{"formula": "Cr2Co3Ir3", "sg": "P-6m2", "xc": "r2SCAN", "reflectivity at 450 nm [%]": 64, "reflectivity at 550 nm [%]": 68, "reflectivity at 633 nm [%]": 67, "reflectivity at 650 nm [%]": 67}
{"formula": "GdCoSi", "sg": "P4/nmm", "xc": "PBEsol", "magnetic moment [Bohr magnetons per atom]": 2.41}
{"formula": "C14H16FeN2O6", "sg": "P21/c", "xc": "r²SCAN+rVV10", "effective mass of electrons at an angle of 5° to the normal of the (100) plane [m0]": 10, "me* at 5° from c [m0]": 15, "effective mass of electrons along the crystallographic b axis [m0]": 17}
{"formula": "CdPbTe₂", "sg": "R3̄m", "xc": "PBEsol", "elastic stiffness constant C44 [GPa]": 25.30, "isotropic Poisson ratio (VRH)": 0.324, "speed of sound (longitudinal, polycrystalline) [km s⁻¹]": 3.106, "shear sound speed (polycrystalline) [km s⁻¹]": 1.587, "Debye temperature from elastic wave velocities [K]": 170.1}
{"formula": "AlCu₂Ti₃", "sg": "P4/mmm", "case": "platinum substitutional on copper (Pt_Cu), on 1 of 8 sublattice sites", "xc": "optB88-vdW", "electronic density of states near the Fermi level (within about 0.4 eV) [states/eV per atom]": 1.065}
{"formula": "Cl₆GaHfIn", "sg": "P312", "xc": "r²SCAN+rVV10", "calculated VBM–CBM gap [eV]": 2.95}
{"formula": "PaScSe₄", "sg": "C2/m", "xc": "r²SCAN+rVV10", "calculated VBM–CBM gap [eV]": 1.15}
{"formula": "spinel zinc gallate", "sg": "Fd3̄m", "case": "-1.5% uniaxial strain parallel to [111]", "xc": "LDA (VWN)", "calculated smallest valence-to-conduction band gap at the same k-point [eV]": 2.721}
{"formula": "Cl₆Gd₃N", "sg": "P1̄", "xc": "r2SCAN", "remark": "without LO-TO splitting", "highest optical phonon frequency at Γ [1/cm]": 565}
{"formula": "LiO₈", "sg": "R3̄m", "xc": "r2SCAN", "calculated VBM–CBM gap [eV]": 0.00}
{"formula": "Ag₆LaSi₂", "sg": "P4/mmm", "xc": "r2SCAN", "average volume per atom [Å3/atom]": 18.7}
{"formula": "Rh3VS4", "sg": "P-43m", "xc": "r2SCAN", "1D u_rms(Rh) at 0 K [Å]": 0.045, "1D u_rms(V) at 0 K [Å]": 0.039, "1D u_rms(S) at 0 K [Å]": 0.052}
{"formula": "La₂N₂Se(311̄) surface", "sg": "C2/c", "case": "outermost layer N, subsurface La, from the bulk band edges", "xc": "HSE06", "surface IP [eV]": 3.14}
{"formula": "RbKS", "sg": "Pnma", "case": "Sr on K's site, in the growth that favours it most", "xc": "r²SCAN+rVV10 with HSE06 band edges", "defect formation energy E^f for a mid-gap Fermi level [eV]": -0.43}
{"formula": "film of PtSc on a-Al₂O₃", "xc": "r2SCAN", "remark": "a learned potential made the glass", "separated-electrode WF [eV]": 3.09, "work of separation with slabs frozen at the interface geometry [J m-2]": 2.85}
{"formula": "SrBi(BF4)F6", "sg": "P21/c", "xc": "HSE06", "calculated direct band gap [eV]": 4.95, "calculated band gap with SOC [eV]": 4.99, "calculated minimum direct band gap with spin-orbit coupling [eV]": 4.99}